Calculated properties

Q: What does r2SCAN + SOC give for mobile holes (h⁺) in AgCaO₉P₃ (P1̄) (remark: The holes are so heavy that they may hop rather than move in bands, which the calculation assumes)?
A: The maximum PF/τ at 300 K is 4.0 ×10¹⁰ W/(m K² s), the maximum PF/τ at 600 K is 3.5 ×10¹⁰ W/(m K² s) and the maximum PF/τ at 900 K is 3.0 ×10¹⁰ W/(m K² s).

Q: What does HSE06 + SOC give for electrons in Li2P2S6 (C2/m)?
A: The maximum PF/τ at 300 K is 6.6 ×10¹⁰ W/(m K² s), the maximum PF/τ at 600 K is 19 ×10¹⁰ W/(m K² s) and the maximum PF/τ at 900 K is 28 ×10¹⁰ W/(m K² s).

Q: What does r2SCAN + SOC give for electron carriers in F₆ScTl₃ (Fm3̄m)?
A: The maximum PF/τ at 300 K is 18 ×10¹⁰ W/(m K² s), the maximum PF/τ at 600 K is 32 ×10¹⁰ W/(m K² s) and the maximum PF/τ at 900 K is 36 ×10¹⁰ W/(m K² s).

Q: What does HSE06 + SOC give for electron carriers in Sr-åkermanite (distrontium magnesium disilicate) (P4̄2₁m)?
A: The maximum PF/τ at 300 K is 2.8 ×10¹⁰ W/(m K² s), the maximum PF/τ at 600 K is 7.8 ×10¹⁰ W/(m K² s) and the maximum PF/τ at 900 K is 14 ×10¹⁰ W/(m K² s).

Q: What does r2SCAN + SOC give for electron carriers in anhydrite-type sodium perchlorate?
A: The maximum PF/τ at 300 K is 3.2 ×10¹⁰ W/(m K² s), the maximum PF/τ at 600 K is 8.9 ×10¹⁰ W/(m K² s) and the maximum PF/τ at 900 K is 16 ×10¹⁰ W/(m K² s).

Q: What does r2SCAN + SOC give for mobile holes (h⁺) in ZnZrO₃ (zinc zirconate) (R3̄c)?
A: The maximum PF/τ at 300 K is 21 ×10¹⁰ W/(m K² s), the maximum PF/τ at 600 K is 51 ×10¹⁰ W/(m K² s) and the maximum PF/τ at 900 K is 67 ×10¹⁰ W/(m K² s).

Task: estimate the r2SCAN + SOC result for mobile holes (h⁺) in Ca₄In₂N (I4₁/amd) (remark: The undoped crystal's own electrons and holes change the coefficient by 10 μV/K or more up to 10²⁰ per cm³ at 300 K, up to 10²¹ at 600 K and up to 10²¹ at 900 K, and the second set's often at heavier doping and lower temperature too. Those values hang on the overlap, and on giving electrons and holes the same relaxation time. r2SCAN can close a real gap. HSE06 gives these bands no gap).
Answer: maximum PF/τ at 300 K 3.1 ×10¹⁰ W/(m K² s), maximum PF/τ at 600 K 7.2 ×10¹⁰ W/(m K² s) and maximum PF/τ at 900 K 12 ×10¹⁰ W/(m K² s)

Q: What does HSE06 + SOC give for electron carriers in LiTaO₃ (lithium metatantalate) (P1̄)?
A: The maximum PF/τ at 300 K is 21 ×10¹⁰ W/(m K² s), the maximum PF/τ at 600 K is 25 ×10¹⁰ W/(m K² s) and the maximum PF/τ at 900 K is 24 ×10¹⁰ W/(m K² s).

Q: What does HSE06 + SOC give for electron carriers in Cu₂Ga₂Se₃Te (C2)?
A: The maximum PF/τ at 300 K is 1.3 ×10¹⁰ W/(m K² s), the maximum PF/τ at 600 K is 4.1 ×10¹⁰ W/(m K² s) and the maximum PF/τ at 900 K is 12 ×10¹⁰ W/(m K² s).

Q: What does r2SCAN + SOC give for electrons in epsilon-InSe (P-6m2)?
A: The maximum power factor divided by relaxation time at 900 K with a Seebeck coefficient magnitude of at least 100 μV/K is 6.7 ×10¹⁰ W/(m K² s).

Task: estimate the r2SCAN + SOC result for mobile holes (h⁺) in AgBaLaS₂Te (Cmcm).
Answer: maximum PF/τ at 300 K 8.9 ×10¹⁰ W/(m K² s), maximum PF/τ at 600 K 16 ×10¹⁰ W/(m K² s) and maximum PF/τ at 900 K 22 ×10¹⁰ W/(m K² s)

Task: estimate the r2SCAN + SOC result for mobile holes (h⁺) in N₄Sr₄Zr (P1̄) (remark: The undoped crystal's own electrons and holes change the coefficient by 10 μV/K or more up to 10¹⁸ per cm³ at 900 K, and the second set's often at heavier doping and lower temperature too. Those values hang on the gap, and on giving electrons and holes the same relaxation time. r2SCAN usually makes a gap too narrow. HSE06 gives these bands a gap of 1.76 eV).
Answer: maximum PF/τ at 300 K 8.2 ×10¹⁰ W/(m K² s) and maximum PF/τ at 600 K 13 ×10¹⁰ W/(m K² s)

Q: What does r2SCAN + SOC give for electron carriers in monoclinic cobalt diantimonide (P2₁/c) (remark: The undoped crystal's own electrons and holes change the coefficient by 10 μV/K or more up to 10²¹ per cm³ at 300 K, up to 10²¹ at 600 K and up to 10²¹ at 900 K, and the second set's often at heavier doping and lower temperature too. Those values, of which some even have their sign reversed, hang on the overlap, and on giving electrons and holes the same relaxation time. HSE06 gives these bands no gap)?
A: The maximum PF/τ at 300 K is 21 ×10¹⁰ W/(m K² s), the maximum PF/τ at 600 K is 41 ×10¹⁰ W/(m K² s) and the maximum PF/τ at 900 K is 45 ×10¹⁰ W/(m K² s).

Q: What does HSE06 + SOC give for electron carriers in CuGaSSe (Cc)?
A: The maximum PF/τ at 300 K is 1.5 ×10¹⁰ W/(m K² s), the maximum PF/τ at 600 K is 4.2 ×10¹⁰ W/(m K² s) and the maximum PF/τ at 900 K is 7.6 ×10¹⁰ W/(m K² s).

Q: What does HSE06 + SOC give for electron carriers in Ba₂Cu₂F₂STe (P4mm)?
A: The maximum power factor divided by relaxation time at 300 K with a Seebeck coefficient magnitude of at least 100 μV/K is 3.4 ×10¹⁰ W/(m K² s) and the maximum power factor divided by relaxation time at 600 K with a Seebeck coefficient magnitude of at least 100 μV/K is 11 ×10¹⁰ W/(m K² s).

Task: estimate the r2SCAN + SOC result for electron carriers in Ba₃Ca₂SrTe₆ (C2/m).
Answer: maximum PF/τ at 300 K 10 ×10¹⁰ W/(m K² s), maximum PF/τ at 600 K 28 ×10¹⁰ W/(m K² s) and maximum PF/τ at 900 K 48 ×10¹⁰ W/(m K² s)

Task: estimate the r2SCAN + SOC result for mobile holes (h⁺) in O₆P₂Pd (Pmna) (remark: The holes are so heavy that they may hop rather than move in bands, which the calculation assumes).
Answer: maximum PF/τ at 300 K 12 ×10¹⁰ W/(m K² s), maximum PF/τ at 600 K 14 ×10¹⁰ W/(m K² s) and maximum PF/τ at 900 K 13 ×10¹⁰ W/(m K² s)

Q: What does HSE06 + SOC give for mobile holes (h⁺) in CuC₂N₃ (copper(I) dicyanamide) (Cmcm)?
A: The maximum PF/τ at 300 K is 30 ×10¹⁰ W/(m K² s), the maximum PF/τ at 600 K is 64 ×10¹⁰ W/(m K² s) and the maximum PF/τ at 900 K is 84 ×10¹⁰ W/(m K² s).

Task: estimate the HSE06 + SOC result for mobile holes (h⁺) in antiperovskite potassium auride oxide.
Answer: maximum PF/τ at 300 K 50 ×10¹⁰ W/(m K² s), maximum PF/τ at 600 K 81 ×10¹⁰ W/(m K² s) and maximum PF/τ at 900 K 94 ×10¹⁰ W/(m K² s)

Task: estimate the HSE06 + SOC result for electron carriers in melilite-type Ba₂Ge₂O₇Zn.
Answer: maximum PF/τ at 300 K 2.6 ×10¹⁰ W/(m K² s), maximum PF/τ at 600 K 7.1 ×10¹⁰ W/(m K² s) and maximum PF/τ at 900 K 13 ×10¹⁰ W/(m K² s)

Task: estimate the HSE06 + SOC result for holes in SrMg2O3 (Immm).
Answer: maximum PF/τ at 300 K 6.4 ×10¹⁰ W/(m K² s), maximum PF/τ at 600 K 26 ×10¹⁰ W/(m K² s) and maximum PF/τ at 900 K 45 ×10¹⁰ W/(m K² s)

Task: estimate the r2SCAN + SOC result for holes in Hg2ZnSe3 (Cc) (remark: The undoped crystal's own electrons and holes change the coefficient by 10 μV/K or more up to 10¹⁹ per cm³ at 300 K, up to 10²⁰ at 600 K and up to 10²⁰ at 900 K, and the second set's often at heavier doping and lower temperature too. Those values, of which some even have their sign reversed, hang on the gap, and on giving electrons and holes the same relaxation time. r2SCAN usually makes a gap too narrow. HSE06 gives these bands a gap of 0.47 eV).
Answer: maximum PF/τ at 300 K 8.0 ×10¹⁰ W/(m K² s), maximum PF/τ at 600 K 26 ×10¹⁰ W/(m K² s) and maximum PF/τ at 900 K 44 ×10¹⁰ W/(m K² s)

Task: estimate the r2SCAN + SOC result for electron carriers in Cl₆Cs₂HoNa (Fm3̄m).
Answer: maximum PF/τ at 300 K 11 ×10¹⁰ W/(m K² s), maximum PF/τ at 600 K 25 ×10¹⁰ W/(m K² s) and maximum PF/τ at 900 K 30 ×10¹⁰ W/(m K² s)

Q: What does HSE06 + SOC give for electron carriers in CaF₈Mg₂Zn (Cmmm)?
A: The maximum PF/τ at 300 K is 3.1 ×10¹⁰ W/(m K² s), the maximum PF/τ at 600 K is 8.6 ×10¹⁰ W/(m K² s) and the maximum PF/τ at 900 K is 16 ×10¹⁰ W/(m K² s).

Q: What does HSE06 + SOC give for mobile holes (h⁺) in GeInS₃ (P3̄1m)?
A: The maximum PF/τ at 300 K is 16 ×10¹⁰ W/(m K² s), the maximum PF/τ at 600 K is 32 ×10¹⁰ W/(m K² s) and the maximum PF/τ at 900 K is 42 ×10¹⁰ W/(m K² s).

Task: estimate the HSE06 result for mobile holes (h⁺) in ClErS (Pmmn).
Answer: maximum PF/τ at 300 K 14 ×10¹⁰ W/(m K² s), maximum PF/τ at 600 K 31 ×10¹⁰ W/(m K² s) and maximum PF/τ at 900 K 48 ×10¹⁰ W/(m K² s)

Task: estimate the HSE06 + SOC result for mobile holes (h⁺) in AsAuGe (C2).
Answer: maximum PF/τ at 300 K 16 ×10¹⁰ W/(m K² s), maximum PF/τ at 600 K 55 ×10¹⁰ W/(m K² s) and maximum PF/τ at 900 K 99 ×10¹⁰ W/(m K² s)

Q: What does r2SCAN + SOC give for electrons in Ag2ZnSnS4 (I-42m) (remark: The undoped crystal's own electrons and holes change the coefficient by 10 μV/K or more up to 10¹⁸ per cm³ at 900 K, and the second set's often at heavier doping and lower temperature too. Those values hang on the gap, and on giving electrons and holes the same relaxation time. r2SCAN usually makes a gap too narrow. HSE06 gives these bands a gap of 1.34 eV)?
A: The maximum PF/τ at 300 K is 1.5 ×10¹⁰ W/(m K² s), the maximum PF/τ at 600 K is 4.1 ×10¹⁰ W/(m K² s) and the maximum PF/τ at 900 K is 8.8 ×10¹⁰ W/(m K² s).

Task: estimate the r2SCAN + SOC result for electron carriers in CdCu₂Se₃SiTe (Cm) (remark: The undoped crystal's own electrons and holes change the coefficient by 10 μV/K or more up to 10¹⁸ per cm³ at 900 K, and the second set's often at heavier doping and lower temperature too. Those values hang on the gap, and on giving electrons and holes the same relaxation time. r2SCAN usually makes a gap too narrow. HSE06 gives these bands a gap of 1.28 eV).
Answer: maximum power factor divided by relaxation time at 300 K with a Seebeck coefficient magnitude of at least 100 μV/K 1.2 ×10¹⁰ W/(m K² s), maximum power factor divided by relaxation time at 600 K with a Seebeck coefficient magnitude of at least 100 μV/K 5.0 ×10¹⁰ W/(m K² s) and maximum power factor divided by relaxation time at 900 K with a Seebeck coefficient magnitude of at least 100 μV/K 17 ×10¹⁰ W/(m K² s)

Task: estimate the HSE06 + SOC result for electron carriers in CrO₂F₂ (chromium difluoride dioxide) (P2₁/c) (remark: The electrons are so heavy that they may hop rather than move in bands, which the calculation assumes).
Answer: maximum PF/τ at 300 K 11 ×10¹⁰ W/(m K² s) and maximum PF/τ at 900 K 10 ×10¹⁰ W/(m K² s)

Q: What does HSE06 + SOC give for mobile holes (h⁺) in La₃O₁₄Sb₃Zn₂ (R3̄m)?
A: The maximum PF/τ at 300 K is 13 ×10¹⁰ W/(m K² s), the maximum PF/τ at 600 K is 26 ×10¹⁰ W/(m K² s) and the maximum PF/τ at 900 K is 31 ×10¹⁰ W/(m K² s).

Q: What does HSE06 + SOC give for mobile holes (h⁺) in GeSe₃TeZr (Cmc2₁)?
A: The maximum PF/τ at 300 K is 3.1 ×10¹⁰ W/(m K² s), the maximum PF/τ at 600 K is 8.3 ×10¹⁰ W/(m K² s) and the maximum PF/τ at 900 K is 14 ×10¹⁰ W/(m K² s).